With DFT (PBEsol), we obtain for Sc3Sb2Se (space group P-3m1) a bulk resistivity at room temperature of 31.1 uOhm cm.
Calculations on cubic AuMn3N (space group Pm-3m) with DFT (PBEsol) yield a bulk resistivity at room temperature of 31.0 uOhm cm.
Calculations on cubic Mo2VW (space group Fm-3m) with PBEsol with spin–orbit coupling yield a bulk resistivity at room temperature of 4.6 uOhm cm.
With DFT (PBEsol), we obtain for RuIr2CuAl4 (space group P4mm) a bulk resistivity at room temperature of 9.0 uOhm cm.
With r2SCAN meta-GGA, we obtain for rock salt yttrium antimonide a bulk resistivity at room temperature of 24.0 uOhm cm.
With r2SCAN meta-GGA, we obtain for tetragonal Ag3Sn (space group I4/mmm) a bulk resistivity at room temperature of 10.0 uOhm cm. When Ag3Sn (Cu3Ti type (oP8), Pmmn) is measured, the resistivity is 12.5 μΩ cm.
Calculations on hexagonal scandium monoselenide (space group P-6m2) with r2SCAN meta-GGA yield a bulk resistivity at room temperature of 79.8 uOhm cm.
With DFT (PBEsol), we obtain for tetragonal Nb3Se2 (space group I4/mmm) a bulk resistivity at room temperature of 24.0 uOhm cm.
Calculations on orthorhombic Al5TaTi2 (space group Pmm2) with DFT (PBEsol) yield a bulk resistivity at room temperature of 18.7 uOhm cm.
Calculations on trigonal HgPo3Pt2 (space group P-3m1) with r2SCAN meta-GGA yield a bulk resistivity at room temperature of 68.7 uOhm cm.
With DFT (PBEsol), we obtain for tetragonal LaMgPd2Zn (space group I-4m2) (in the unit cell of SrMgPd2Zn) a bulk resistivity at room temperature of 18.9 uOhm cm.
With r2SCAN meta-GGA, we obtain for A15 AuTi3 a bulk resistivity at room temperature of 43.2 uOhm cm.
With DFT (PBEsol), we obtain for cubic CdInNiPd (space group F-43m) a bulk resistivity at room temperature of 8.7 uOhm cm.
Calculations on monoclinic AgCa3Cu (space group P2_1/m) with r2SCAN meta-GGA yield a bulk resistivity at room temperature of 22.0 uOhm cm.
Calculations on Cr3Si-type AlMo3 with DFT (PBEsol) yield a bulk resistivity at room temperature of 19.3 uOhm cm. As measured, AlMo3 (Pm-3n) has a resistivity of 45.9 μΩ cm (293 K).
With r2SCAN meta-GGA, we obtain for CrB-type scandium monosilicide (space group Cmcm) a bulk resistivity at room temperature of 18.0 uOhm cm. When it is measured, the resistivity is 30 μΩ cm (293 K).